First-principles data

La11Pd4Ge6 (C2/m) / DFT (r2SCAN) / calculated band gap 0.0 eV